Simulation summary

CsKCdPb (Ama2) by r2SCAN+rVV10 -> calculated widest gap near the Fermi level 0.402 eV, calculated gap between filled and empty levels 0.402 eV